Al$_2$Mg$_2$SSe$_4$ (P-3m1) by r2SCAN+rVV10 => rms atomic displacement of magnesium per Cartesian direction at 298 K 0.116 angstrom, rms atomic displacement of aluminum per Cartesian direction at 298 K 0.103 angstrom, rms atomic displacement of selenium per Cartesian direction at 298 K 0.104 angstrom, rms atomic displacement of sulfur per Cartesian direction at 298 K 0.098 angstrom
CuInPd$_2$ (P4/mmm) by r²SCAN => mean atomic volume 15 A^3/atom